Simulation summary

Formula, Symmetry, Theory, Remark, Result
PbSnPBi, R3m, PET-MAD-S 1.6 (machine-learned potential), doubtful: it relaxed to a cell whose proportions differ from the given one's by over 8%, "unit cell volume (hexagonal axes, 12 atoms) 431.8 Å³"
orthorhombic B₂C₆Ca, No. 65, r2SCAN+rVV10, -, unit cell volume (Z = 2) 205.0 Å³; volume per atom 11.39 Å³
4H-SZn, -, GGA-PBEsol, -, unit cell volume (8 atoms) 154.1 Å³
hexagonal Al₅Mo, No. 182, EAM (force field), -, unit cell volume (Z = 2) 204.5 Å³
trigonal F₆KNp, No. 163, r2SCAN+U, -, unit cell volume (Z = 2) 321.0 Å³
trigonal I₆RaSr₂, No. 157, r2SCAN+rVV10, -, unit cell volume (9 atoms) 382.4 Å³
monoclinic CaO₆V₂, No. 12, MACE-MPA-0 (machine-learned potential), doubtful: it relaxed to a cell whose proportions differ from the given one's by over 8%, unit cell volume (18 atoms) 291.6 Å³; volume per atom 16.20 Å³
trigonal Li₆Mg₇Ni₁₂O₂₇Ta₂, No. 164, r2SCAN+U, -, unit cell volume (54 atoms) 495.7 Å³
rhombohedral AlGa₃InP₅, No. 160, GGA-PBEsol, -, "unit cell volume (hexagonal axes, 30 atoms) 636.1 Å³"
epsilon-InSe, -, revPBE+D3, -, unit cell volume (8 atoms) 240.7 Å³
trigonal N₂SrZn₂, No. 164, PET-MAD-S 1.6 (machine-learned potential), -, unit cell volume (5 atoms) 67.12 Å³; volume per atom 13.42 Å³
orthorhombic B₄BaHN₅, No. 62, GGA-PBEsol, -, unit cell volume 562.8 Å³; number of atoms in the cell 44